DFT results

When KInS2 (C2/c, no. 15) is calculated with r2SCAN+rVV10 shifted to the HSE06 gap, the refractive index at long wavelengths is 2.07, the electronic permittivity is 4.30, the refractive index at 589 nm is 2.16, the birefringence at long wavelengths is 0.016, the birefringence at 589 nm is 0.023 and the Abbe number is 16.
We ran DFT (r2SCAN) on LaCrMnC2 (I-4m2, no. 119) and found that its electrons per atom (filled shells, La 5d) is 2.0, its electrons per atom (filled shells, La 4f) is 0.2, its band centre from the Fermi level (filled shells, La 4f) is -1.87 eV, its electrons per atom (filled shells, Cr 3d) is 5.0, its band centre from the Fermi level (filled shells, Cr 3d) is -2.62 eV and its electrons per atom (filled shells, Mn 3d) is 5.6.
When C7H8N4 (P21212, no. 18) is calculated with r2SCAN + spin-orbit coupling, the valence spin splitting is 0.00 meV and the conduction spin splitting is 0.00 meV.
When the Nb8Tc(332) surface (I4/mmm, no. 139) is calculated with DFT (r2SCAN), the surface energy is 2.64 J/m².
When TaW4Mo5 (P4/mmm) is calculated with HSE12 (remark: doubtful: the k-mesh, or the interpolation on it, may be too coarse), the density of states within about 0.2 eV of the Fermi level is 0.378 states/eV per atom.
When calcium metagermanate wollastonite (P-1, no. 2) is calculated with DFT (r2SCAN), the distance to the next valence band is 0.03 eV.
When the antifluorite magnesium methanide(111) surface (film thickness 12.5 Å) is calculated with evGW0@r2SCAN, the calculated smallest direct gap is 1.795 eV.
When the SrAg2GeS4(111) surface (Ama2, no. 40) is calculated with r2SCAN+rVV10 (remark: perhaps lowered by a distortion), the surface energy is 0.63 J/m².
When DyWB4 (Pbam, no. 55) (temperature: 300, mass of: W, mass: 96.0) is calculated with Boltzmann equation in r2SCAN, with W's mass set to 96, the mean lattice thermal conductivity at 300 K by the Boltzmann equation in r2SCAN, with one element's mass changed is 32.93 W/(m K), the lattice thermal conductivity in its best direction at 300 K by the Boltzmann equation in r2SCAN, with one element's mass changed is 38.51 W/(m K), the lattice thermal conductivity in its worst direction at 300 K by the Boltzmann equation in r2SCAN, with one element's mass changed is 29.21 W/(m K), the ratio of the best direction's lattice thermal conductivity to the worst's at 300 K by the Boltzmann equation in r2SCAN, with one element's mass changed is 1.32, the mean lattice thermal conductivity with one isotope of each element at 300 K by the Boltzmann equation in r2SCAN, with one element's mass changed is 35.20 W/(m K) and the mean width of the phonons, as a share of their frequency, at 300 K by the Boltzmann equation in r2SCAN, with one element's mass changed is 0.37 %.
We ran DFT (PBEsol) on the (110) surface of Y2NiZn (Fm-3m) (9.7 Å film) and found that its density of states within about 0.2 eV of the Fermi level is 0.786 states/eV per atom.
We ran hybrid DFT (HSE06) on the Fe3Co2Pt(10-10) surface (P-3m1, no. 164) (film thickness 7.0 Å) and found that its net magnetic moment is 2.31 μB per atom.
We ran DFT (r2SCAN) on a (101)-oriented surface of Sr2CuO2(CO3) (I4/m, no. 87) (outermost layer Cu2O2, subsurface O, from the bulk band edges) and found that its surface ionization energy is 4.81 eV.
When MoGa5 (P6322) is calculated with DFT (r2SCAN), the mean Bader charge (Mo) is 0.14 e and the mean Bader charge (Ga) is -0.03 e.
When K3BiO3 (I-43m, no. 217) is calculated with DFT (r2SCAN), the volume is 21.8 Å³ per atom.
When LiBiSnCl6 (P-31c, no. 163) is calculated with r2SCAN+rVV10, the electron mass (in the ab plane) is 1.2 m_e and the electron mass (along c) is 0.72 m_e.
When RbKCdSn (Pmmn) is calculated with DFT (r2SCAN), the volume is 40.0 Å³ per atom.